| compound | space group | case | method | remark | result |
|---|---|---|---|---|---|
| Ag1 Au3 Zn1 | No. 2 | - | r²SCAN | - | avg. Im ε_inter for λ from 800 to 2500 nm 36 |
| Al5 Si1 | No. 8 | - | r²SCAN | - | formation enthalpy 0.13 eV per atom |
| Cu3 In1 | No. 59 | (100) surface plane | r²SCAN | - | E_surf 1.17 J/m² |
| Cd2 Ni1 O6 Te1 | No. 14 | - | r2SCAN+U | - | distance to the convex hull 9 meV/atom; D_calc 7.37 g/cm^3; SOC-corrected formation energy -1.339 eV per atom |
| Pd5 Ti2 | No. 15 | - | r²SCAN | - | ε″ (interband, 3 eV) 24; ε″ (interband, 5 eV) 7.8 |
| PtGaCrO6 | P42nm | at 300 K | r²SCAN | - | frequency below which phonons contribute 50% of κL in 100 nm grains 111 cm⁻¹; frequency below which phonons contribute 90% of κL in 100 nm grains 223 cm⁻¹ |
| Ba1 Ni2 O7 Sn2 | No. 139 | at 600 kelvin | r2SCAN+U | - | phonon thermal conductivity in the a direction inside one 100 nm grain 3.1 W/m·K; κL along b in a single 100 nm grain 3.1 W/m·K; lattice thermal conductivity along the c axis within a single 100 nm grain 1.9 W/m·K |
| Ge1 Sc4 Te4 | No. 12 | - | r2SCAN+rVV10 | - | mean Sc Bader volume 11.8 Å3; mean Ge Bader volume 32.8 Å3; mean Te Bader volume 39.7 Å3 |
| P-6m2 NbN(10-11) on Pnma GeS(100) | - | - | r2SCAN+rVV10 | - | minimum interfacial distance 2.37 Å; interface dipole potential 0.04 eV |
| K2Na2Sm4Nb2O13 | C2/c | - | r²SCAN | - | compression modulus 92 GPa |
| Rh5CuAl6 | Immm | - | r²SCAN | - | plasma frequency ωp 4.39 eV; Fermi-surface rms average of vF 5.92 ×10⁵ m/s; product of resistivity and mean free path 16.7 ×10⁻¹⁶ Ω m²; min. plasma freq. 3.47 eV; maximum plasma frequency 5.17 eV; best-axis ρλ 11.1 ×10⁻¹⁶ Ω m² |
| Au3 Rh3 Sc2 | No. 47 | - | r²SCAN | - | CIELAB lightness L* 82; a* value 0.00; CIELAB b* 1; chroma in the CIE L*a*b* colour space 1 |
| KTaAs2 | I-42d | - | LDA | - | mean atomic volume 31.9 Å3/atom |
| In2 Pt3 | No. 194 | (0001) surface plane, top layer In, then 3 Pt | r²SCAN | - | work function φ 4.78 eV |
| Ga1 Gd3 O1 | No. 221 | uniaxial [001] strain of -3.6% | r²SCAN | not the ground state; without LO-TO splitting | highest Γ-point phonon frequency 435 cm⁻¹ |
| Ba2ZnMoO6 | Fm-3m | K on Ba's site, in the growth that favours it most | r2SCAN with HSE06 band edges | - | E_form (EF at midgap) 0.93 eV |
| GdPd2Cd | P63/mmc | - | r²SCAN | - | mean Gd Bader volume 17.7 Å3; mean Pd Bader volume 21.8 Å3; mean Cd Bader volume 20.0 Å3 |
| Cs4 O6 Y2 | No. 12 | - | r²SCAN | - | average QTAIM charge of Cs 0.79 e; average QTAIM charge of Y 2.15 e; average QTAIM charge of O -1.24 e |
| In2 Ir1 Nd1 | No. 63 | - | r²SCAN | - | unscreened plasma energy of the conduction electrons 3.95 eV; smallest principal Drude plasma energy ħω_p 3.55 eV; lowest plasmon energy 12.50 eV; αs (opaque sample) 45 %; T_lum (film thickness 10 nm) 23 %; hyperbolic window width 0.00 eV |
| Mg2 O8 Pt3 | No. 186 | temperature: 300 | Boltzmann equation in r2SCAN | - | direction-averaged lattice contribution to the thermal conductivity at 300 K from Boltzmann transport theory at the r2SCAN level 18.18 W/m·K; lattice thermal conductivity along the least conductive direction at 300 K (r2SCAN) 7.30 W/m·K; κL anisotropy (max/min) at 300 K from the r²SCAN phonon BTE 3.21; r2SCAN BTE mode-averaged phonon linewidth normalized by frequency at 300 K 0.91 %; relative coherence contribution to the lattice thermal conductivity at 300 K (BTE, r2SCAN) 1.81 % |
| titanium diselenide | No. 186 | - | r2SCAN+rVV10 | - | mean Ti Bader volume 9.5 Å3; mean Se Bader volume 28.9 Å3 |
| ZnB2C8N8 | P-3m1 | - | r2SCAN+rVV10 | - | mean vibrational wavenumber of the Zn sublattice 147 cm⁻¹; mean vibrational wavenumber of the B sublattice 823 cm⁻¹; mean vibrational wavenumber of the C sublattice 759 cm⁻¹; mean vibrational wavenumber of the N sublattice 544 cm⁻¹ |
| Pb2CdSSe2 | P-3m1 | - | r²SCAN | - | calculated direct gap Eg,dir 0.924 eV |
| Al16 Pt7 Ti6 | No. 225 | - | r²SCAN | - | C11 224 GPa; C12 117 GPa; C44 94.7 GPa |